Computed values

When BiSb2Se4 (Cmcm) is calculated with r2SCAN+rVV10, the Bi 6s contribution to N(EF) in states per eV per Bi atom is 0.010, the Bi 6p contribution to N(EF) in states per eV per Bi atom is 1.05, the Sb 5s contribution to N(EF) in states per eV per Sb atom is 0.024, the Sb 5p contribution to N(EF) in states per eV per Sb atom is 0.59 and the Se 4p contribution to N(EF) in states per eV per Se atom is 0.16.

We ran r2SCAN + SOC on Ba2LaAlSe5 (barium lanthanum aluminum selenide) (Cmc21) and found that its energy separation of the spin-split valence bands is 0.00 meV, its coefficient α of the SOC-induced valence-band spin splitting is 0.12 eV Å, its conduction band spin-splitting energy is 0.00 meV and its spin-splitting parameter α of the conduction band is 0.05 eV Å.

We ran DFT-r2SCAN on BaY2F8 (C2/m) and found that its G is 38 GPa and its modulus of elasticity in tension is 99 GPa.

When C14H10O5 (C2/c) is calculated with r2SCAN+rVV10, the electron density-of-states effective mass is 6.8 m_e, the effective DOS Nc (T = 300 K) is 4.4e+20 cm^-3, the energy offset of the second conduction band from the first is 0.00 eV, the effective mass of a hole (m*h) is 23 m_e, the mh* (DOS) is 11 m_e and the Nv at 300 K is 8.9e+20 cm^-3.